Simulation summary

According to r2SCAN+D4, R-116 [C2/m] has a density of 2.38 g/cm³ and an energy above competing phases of 69 meV/atom.
At the DFT (r2SCAN) level, Sn4AuCs3 [Pmmn] shows a density of 5.06 g/cm³, an energy above competing phases of -45 meV/atom and a cohesive energy of 2.72 eV/atom.
At the DFT (r2SCAN) level, amorphous zirconium-copper-aluminum-nickel (47 at.% Zr, 31 at.% Cu, 13 at.% Al and 9 at.% Ni) (remark: a learned potential made the glass) shows a density of 6.79 g/cm³.
According to r2SCAN+D3(BJ), TiSSe [Pmn21] has a density of 4.218 g/cm³, a mean distance to the nearest neighbour of 2.450 Å, a lattice constant a of 3.464 Å, a lattice constant b of 6.000 Å, a lattice constant c of 12.04 Å and a mean distance from the Ti site to its 6 nearest neighbours of 2.481 Å.
According to DFT (r2SCAN), Rb2SiS3 [C2/m] has a density of 2.72 g/cm³, an energy above competing phases of -40 meV/atom and a cohesive energy of 3.82 eV/atom.
At the r2SCAN+U level, V2TiScRbO8 [Cm] shows a density of 4.35 g/cm³ and an energy above competing phases of 34 meV/atom.
At the r2SCAN+rVV10 level, Ge7Se3 [Amm2] shows a density of 5.12 g/cm³, an energy above competing phases of 93 meV/atom, a cohesive energy of 3.71 eV/atom and a states at Fermi level of 0.10 per eV per atom.
According to r2SCAN+rVV10, amorphous La22.6Si14.5O62.9 (remark: a learned potential made the glass) has a density of 5.12 g/cm³.
According to DFT (r2SCAN), zinc-blende gallium(III) nitride [F-43m] ((110) plane strained biaxially by +1%) has a density of 5.989 g/cm³, a mean distance to the nearest neighbour of 1.957 Å, a shortest distance from Ga to its first shell of neighbours of 1.957 Å, a longest distance from Ga to its first shell of neighbours of 1.965 Å and a strain normal to the (110) plane of -0.519 %. In experiments on unstrained GaN (zincblende, F-43m), the density is 6.095 g/cm³.
At the DFT (r2SCAN) level, Cd4SeTe3 [R-3m] shows a density of 7.057 g/cm³, a mean distance to the nearest neighbour of 2.975 Å, a lattice constant a of 4.222 Å, a lattice constant c of 41.69 Å and a mean distance from the Cd site to its 6 nearest neighbours of 2.994 Å.
According to DFT (r2SCAN), Zn3Ni [I4/mmm] has a density of 8.40 g/cm³, an energy above competing phases of 29 meV/atom, a cohesive energy of 2.42 eV/atom and a states at Fermi level of 0.26 per eV per atom.
According to DFT (r2SCAN), Ca5As4P4 [C2/m] has a density of 3.34 g/cm³, an energy above competing phases of -5 meV/atom and a cohesive energy of 3.77 eV/atom.
According to a learned potential, amorphous Al24.3Si8.8Ta3.7O63.2 has a density of 3.331 g/cm³, a number density of 77.712 atoms/nm³ and a mean coordination of the cations of 4.412.
According to DFT (r2SCAN), Ca2CuZn6 [P-3m1] has a density of 5.539 g/cm³, a mean distance to the nearest neighbour of 2.684 Å, a lattice constant a of 5.578 Å, a lattice constant c of 5.963 Å and a mean distance from the Cu site to its 6 nearest neighbours of 2.588 Å.
According to DFT (r2SCAN), Na2Cr3Hf4Si3O24 [P1] has a density of 4.12 g/cm³, an energy above competing phases of 63 meV/atom and a cohesive energy of 6.10 eV/atom.
At the DFT (r2SCAN) level, Zr4C2S [R-3m] shows a density of 6.10 g/cm³.
At the r2SCAN+rVV10 level, CH2BN [Pmm2] shows a density of 1.70 g/cm³, an energy above competing phases of 21 meV/atom and a cohesive energy of 5.37 eV/atom.
According to DFT (r2SCAN), Mn6Ti4GeSi [P-3m1] has a density of 6.22 g/cm³, a cohesive energy of 4.22 eV/atom and a states at Fermi level of 0.58 per eV per atom.
At the r2SCAN+rVV10 level, CdI2-type tin(IV) selenide shows a density of 5.82 g/cm³, an energy above competing phases of -67 meV/atom and a cohesive energy of 3.40 eV/atom. Experiment gives it a density of 6.01 g/cm³ (trigonal) and a cohesive energy of 3.03 eV per atom (heats of formation).
According to optB86b-vdW, Ga9Sb2IO20F4 [C2/m] has a density of 5.97 g/cm³ and an energy above competing phases of 9 meV/atom.
According to r2SCAN+rVV10, amorphous germanium-antimony-tellurium (15 at.% Ge, 17 at.% Sb and 68 at.% Te) (remark: a learned potential made the glass) has a density of 5.685 g/cm³, a Young's modulus of 21.403 GPa, a mean coordination of 2.684, a mean bond length of 2.801 Å and a formation energy of 0.035 eV/atom.
At the r2SCAN+U+rVV10 level, ZnMn2WO6 [R3] shows a density of 6.81 g/cm³.
At the vdW-DF-cx level, ScSbTe [P4/nmm] shows a density of 6.58 g/cm³, an energy above competing phases of -4 meV/atom and a states at Fermi level of 0.25 per eV per atom.
According to r2SCAN+rVV10, C12H12CoN8O2 [P21/c] has a density of 1.85 g/cm³.